Computed values

## La$_{2}$MgRh$_{3}$Ge$_{4}$ (P-4m2)
r²SCAN results
interband contribution to ε$_{2}$ at 0.5 eV: 73
interband contribution to ε$_{2}$ at 0.75 eV: 50
interband contribution to ε$_{2}$ at 1 eV: 31
interband contribution to ε$_{2}$ at 1.25 eV: 24
interband contribution to ε$_{2}$ at 1.5 eV: 17
interband contribution to ε$_{2}$ at 2 eV: 10

## FeInPb (Ima2)
GGA-PBEsol results
magnetic moment: 0.68 μ_B/atom

## CsTlSeO$_{4}$ (I-4)
r²SCAN+rVV10 results
⟨q$_{Bader}$⟩(Cs): 0.90 e
⟨q$_{Bader}$⟩(Tl): 0.83 e
⟨q$_{Bader}$⟩(Se): 2.92 e
⟨q$_{Bader}$⟩(O): -1.16 e

## rhombohedral calcium cyanamide (01-12) on cubic zinc diselenide (110)
r²SCAN+rVV10 results
work of interfacial separation: 0.50 J m-2
shortest interatomic distance across the interface: 2.06 Å
interfacial dipole energy: -0.79 eV

## KAg$_{3}$TiSe$_{4}$ (P-43m)
r²SCAN results
remark: without LO-TO splitting
highest phonon wavenumber at q = 0 (without LO–TO splitting): 320 cm⁻¹

## glassy SiO$_{2}$-CaO-ZnO-ZrO$_{2}$ (molar ratio 63:14:12:11)
r²SCAN+rVV10 results
remark: a learned potential made the glass; this method failed its lab check; its conductivities tend to be low
Allen-Feldman thermal conductivity at 300 K: 0.738 W m⁻¹ K⁻¹
thermal diffusivity κ/(ρc) at 300 K: 0.384 mm²/s

## SnPbGe$_{7}$Si (Cm)
HSE results
mean density of states in a window of roughly ±0.4 eV centred on E$_{F}$: 0.031 states/eV per atom
energy of mixing ΔE$_{mix}$ (reference states: Sn$_{2}$Ge$_{7}$Si and Pb$_{2}$Ge$_{7}$Si, both in space group Cm): 1.287 meV per atom

## Pd12InSn3 (P4/mmm), 119Sn Mössbauer spectrum
r²SCAN results
average Mössbauer isomer shift (IS) referenced to CaSnO$_{3}$ or SnO$_{2}$: 1.69 mm/s